First-principles data

| Crystal | Symmetry | Method | Result |
|---|---|---|---|
| Ru5MoSi4 | P4/mmm, tetragonal | MS-B86bl | unit-cell volume 127.8 Å³; number of formula units Z 1 |
| AgTiF6 | Fm-3m, cubic | PBEsol | unit cell volume 530.6 Å³; number of atoms in the cell 32 |
| ScRbS2 | P63/mmc, hexagonal | HSE06 | volume of the conventional unit cell (Z = 2) 194.2 Å³ |
| L12 PdNi3 | Pm-3m, cubic | PBE | unit cell volume 48.39 Å³; number of formula units Z 1; volume per atom 12.10 Å³ |
| InAu5 | P-62m, hexagonal | r2SCAN | cell volume V (6 atoms) 108.3 Å³ |
| CoTeBr | R3m, rhombohedral | r2SCAN+rVV10 | cell volume (hexagonal axes) 210.0 Å³; number of atoms in the cell 9; volume per atom 23.34 Å³ |
| MoTiC | P3m1, trigonal | PBE | unit cell volume (3 atoms) 37.96 Å³; volume per atom 12.65 Å³ |
| Zn2Rh3 | R-3m, rhombohedral | MACE-MPA-0 (machine-learned potential) | unit cell volume (hexagonal axes, 15 atoms) 211.3 Å³; volume per atom 14.08 Å³ |
| AuMoTi2 | Fm-3m, cubic | r2SCAN-L | cell volume V 259.1 Å³; number of formula units Z 4 |
| Bi3V | Cmce, orthorhombic | r2SCAN+rVV10 | cell volume (Z = 8) 849.6 Å³; volume per atom 26.55 Å³ |
| Sr2Cu3FeO5 | Cmcm | r2SCAN+U | unit cell volume (44 atoms) 680.7 Å³ |
| TiSnO3 | R-3c, rhombohedral | HSE06 | unit-cell volume (hexagonal axes) 355.6 Å³; number of formula units Z 6 |
| Cu2OSe | P-6m2 | PBE | cell volume V 52.94 Å³; number of formula units Z 1 |
| PtK2Te2 | Immm, orthorhombic | r2SCAN+rVV10 | volume of the conventional unit cell (10 atoms) 317.7 Å³ |
| NiPd2PtSi3Ge | Pm, monoclinic | PBEsol | unit-cell volume 114.3 Å³; number of atoms in the cell 8; volume per atom 14.29 Å³ |
| Zn2CdS3 | P3m1, trigonal | PBE | unit cell volume 132.0 Å³; number of atoms in the cell 6 |
| Ga2V3TiC2 | P3m1, trigonal | r2SCAN | cell volume V (Z = 1) 97.36 Å³; volume per atom 12.17 Å³ |
| Al3Co | P63/mmc, hexagonal | r2SCAN+rVV10 | volume of the conventional unit cell (8 atoms) 109.5 Å³ |
| GaInO3 II | - | PBEsol | conventional cell volume 115.8 Å³; number of formula units Z 2 |
| Pb6Se5 | C2/m, monoclinic | HSE06 | volume of the unit cell 671.9 Å³; number of formula units Z 2 |
| Zn2SrBa3P2Sb2 | Pm, monoclinic | HSE06 | volume of the conventional unit cell 333.3 Å³; number of atoms in the cell 10; volume per atom 33.33 Å³ |
| BaHgSe2 | Pmc21 | RPBE | conventional cell volume (Z = 4) 548.8 Å³ |
| CuAlSe2 | Fdd2 | PBEsol | unit-cell volume 682.8 Å³; number of formula units Z 8 |
| aluminum fluoride | Fd-3m, cubic | r2SCAN+rVV10 | unit-cell volume (Z = 16) 887.7 Å³ |
| PtRuPd2Si8 | Pmm2, orthorhombic | r2SCAN | cell volume 186.6 Å³; number of formula units Z 1; volume per atom 15.55 Å³ |
| Bi2Sc3Se | Fddd, orthorhombic | r2SCAN | conventional cell volume (96 atoms) 2381 Å³ |
| NaHClBr | Cm | r2SCAN+D3(BJ) | cell volume 198.1 Å³; number of atoms in the cell 8 |
| SnInNb6 | Amm2, orthorhombic | r2SCAN | unit cell volume (Z = 2) 300.0 Å³ |
| Cd2HgSe3 | Cc, monoclinic | LDA | conventional cell volume (24 atoms) 674.9 Å³ |
| NaAgCrF6 | C2/c | r2SCAN+U | unit-cell volume (Z = 4) 467.6 Å³ |
| CoCuMn2Se4 | P-42m, tetragonal | MACE-MPA-0 (machine-learned potential) | unit cell volume (8 atoms) 183.0 Å³; volume per atom 22.88 Å³ |
| YNiAl4Si2 | R-3m | HSE06 | unit-cell volume (hexagonal axes) 433.2 Å³; number of formula units Z 3 |